We ran PBEsol+DMFT on tetragonal Ir4MnGd2As3 (P-4m2) and found that its largest paramagnetic-state d-shell local moment at long times is 2.866 μ_B and its largest equal-time local magnetic moment of any d shell is 3.180 μ_B.

When double perovskite TiMgGd2O6 is calculated with DFT (r2SCAN), the electron DOS effective mass is 5.7 m0, the CB effective density of states at 300 K is 3.4e+20 cm⁻³, the E(next same-spin CB) − E(lowest CB) is 0.01 eV, the hole mass is 3.3 m0, the density-of-states mass md* for holes is 3.8 m0 and the effective density of states in the valence band at 300 K is 1.8e+20 cm⁻³.

When triclinic ZnAu2(CN)8·8H2O (P-1) is calculated with r2SCAN+rVV10, the valence-band hole effective mass at an angle of 2° to a is 14 m0.

When orthorhombic CuLa4Si3 (Pmm2) is calculated with DFT (r2SCAN), the magnetic moment is 0.00 μ_B/atom.

When orthorhombic MoIrO4 (Cmmm) is calculated with r2SCAN+U, the K0 is 264 GPa.

We ran DFT (r2SCAN) on monoclinic Zn2Be2TeS3 (Pm) and found that its maximum phonon frequency at Γ (simulation cell) is 567.0 1/cm and its energy relative to the composition-weighted average of BeZnTe2 and BeZnS2 in their Pmn21 forms is 51.14 meV per atom.

When monoclinic AlInHg2Br4 (Cm) is calculated with DFT (r2SCAN), the shear sound speed (polycrystalline) is 0.855 km s⁻¹ and the Debye temperature ΘD from the average sound velocity is 87.45 K.

When electrons in orthorhombic Al3YSrO7 (Cmm2) is calculated with HSE06 + spin-orbit coupling, the thermoelectric power (TEP) at 300 K with doping of 1e+18 per cubic centimetre is -393 uV/K, the thermoelectric power (TEP) at 300 K with doping of 1e+19 per cubic centimetre is -203 uV/K and the thermoelectric power (TEP) at 300 K with doping of 1e+20 per cubic centimetre is -63 uV/K.